We ran hybrid DFT (HSE06) on orthorhombic Sr2WO5 (space group Pnma, No. 62) and found that its unit-cell volume (Z = 4) is 439.0 Å³.

We ran r²SCANh on Eu3Fe5O12 (space group Ia-3d) and found that its unit-cell volume (160 atoms) is 1936 Å³.

We ran r²SCAN+rVV10 on Mg8SeTe7 (space group P3m1) and found that its unit-cell volume is 518.8 Å³ and its number of atoms in the cell is 16.

We ran r²SCAN+rVV10 on cubic GdXeBr3 (space group I4132, No. 214) and found that its unit-cell volume is 1578 Å³ and its number of formula units Z is 8.

When GaAlN2 (space group Pmn21) is calculated with DFT (PBEsol), the unit-cell volume is 87.32 Å³, the number of formula units Z is 2 and the volume per atom is 10.92 Å³.

We ran DFT (PBEsol) on orthorhombic BaAg5Ga2 (space group Immm, No. 71) and found that its unit-cell volume (16 atoms) is 328.5 Å³.

We ran HSE06+D3 on triclinic Cs8TaNbAs2S6 (space group P1, No. 1) and found that its unit-cell volume is 626.0 Å³ and its number of formula units Z is 1.

When tetragonal TiSnO3 (space group I4/m, No. 87) is calculated with r²SCAN+U, the unit-cell volume is 578.0 Å³ and the number of atoms in the cell is 40.